Simulation summary

[r2SCAN] tetragonal GdSi2: colour CIELAB (L*) = 81, colour CIELAB (a*) = 2, colour CIELAB (b*) = 5, colour CIELAB (C*) = 6
[r2SCAN] SrPt2GaSi (space group No. 129): plasma frequency = 4.71 eV, rms Fermi velocity = 5.41 ×10⁵ m/s, resistivity times mean free path = 12.7 ×10⁻¹⁶ Ω m², lowest plasma frequency = 3.38 eV, highest plasma frequency = 5.25 eV, resistivity times mean free path along best axis = 10.2 ×10⁻¹⁶ Ω m²
[r2SCAN0] La4Cu6MnS10 (space group No. 2), on the r2SCAN structure: theoretical band gap = 3.41 eV
[r2SCAN+rVV10] tetragonal Bi2O2Se(101)/orthorhombic Zn2SnO4(001) [spinel (100)]: work of separation = 1.09 J/m², shortest distance across = 1.88 Å, interface dipole = -0.61 eV
[r2SCAN + SOC] GdRhTe (space group No. 216): orbital moments (spins along a, Gd) = 0.004 μB, orbital moments (spins along a, Rh) = 0.012 μB
[r2SCAN] ThMgSi2 (space group No. 141): formation energy = -0.53 eV per atom
[r2SCAN] Y2CoGe6 (space group No. 38): mean Bader basin volume (Y) = 15.4 Å³, mean Bader basin volume (Co) = 14.2 Å³, mean Bader basin volume (Ge) = 21.2 Å³
[PBE0] chalcopyrite ZnSnAs2 (space group No. 122): Debye temperature = 289 K; vs experimental value: Debye temperature = 270 K (from elastic constants)